RbK3Ag2Bi2 (space group Pm) by r2SCAN shifted to the HSE06 gap + spin-orbit coupling => refractive index at 589 nm in a direction 35° from the a axis 2.87, refractive index along the b axis at 589 nm 3.62, n (λ = 589 nm, E at 48° to c) 4.50
ordered MnSb0.5As0.5 (space group P-6m2) by r2SCAN => CIE L* 77, color coordinate a* 4, CIELAB yellow-blue coordinate b* 5, CIELAB chroma 7
La3Ge (space group Pnma) by r2SCAN => ΔEf -0.56 eV atom⁻¹
GeTe(100) [Fm-3m] covered by Y3Ge4(001) [Cmcm] by r2SCAN+rVV10 (remark: this method failed a lab check: work of separation) => W_sep 1.23 J m⁻²
K2Sn(OH)6 (space group R-3) by r2SCAN => electron effective mass in the ab plane 0.45 m_0, c-axis electron effective mass 0.43 m_0
BaPt5Ge12 (space group C2/m) by r2SCAN => elastic shear modulus 46 GPa, elastic modulus (E) 122 GPa
C40 NbSi2 (space group P6222), (10-11) surface by PBEsol => E_vac − EF 4.69 eV [expt.: NbSi2 (P6222): work function = 4.2 eV]
MoSeS on PtTeS by r2SCAN+rVV10 with HSE06 band edges (remark: this method failed a lab check: barrier for holes) => valence band step from MoSeS to PtTeS -0.133 eV
Sr2ThS4 (space group Pbam) by r2SCAN+rVV10 => n(Th 6d) per atom summed over filled states 2.2, n(Th 5f) per atom summed over filled states 0.7, centre of gravity of the occupied Th 5f states with respect to the top of the valence band -0.90 eV, n(S 3p) per atom summed over filled states 5.1, centre of gravity of the occupied S 3p states with respect to the top of the valence band -1.39 eV
MnZn5 (space group Cmmm) by r2SCAN => Mn-3d N(EF) per eV per Mn atom 0.66, Zn-3d N(EF) per eV per Zn atom 0.008
In3PAsSb (space group Pm) by SOGGA => R at 589 nm 40.59 %, RI at 589 nm 3.847, RI at 193 nm 0.855, extinction coefficient at 193 nm 2.185
Mn7SiO12 (space group I41/acd) by revPBE => elastic tensor component C33 265 GPa, elastic tensor component C44 71.8 GPa, elastic tensor component C66 53.0 GPa
Mn3Nb6O11 (space group P-3m1) by r2SCAN+U => largest local spin moment inside an integration sphere 4.21 μ_B
half-Heusler ScNiSb (space group F-43m) by HSE06 => calculated min. direct gap 1.55 eV
MgRh4Ga3 (space group R-3m) by r2SCAN => Rh-4d N(EF) per eV per Rh atom 0.26, Ga-4s N(EF) per eV per Ga atom 0.015, Ga-4p N(EF) per eV per Ga atom 0.091
β-Li3TaO4 (space group C2/c), nitrogen-for-oxygen substitution (NO), site 8f at 0.17 0.38 0.86, in the growth that favours it most by r2SCAN with HSE06 band edges => formation energy at the VBM for charge state +3 -1.85 eV, formation energy at the VBM for charge state +2 -0.73 eV, formation energy at the VBM for charge state 0 2.32 eV, formation energy at the VBM for charge state -1 4.42 eV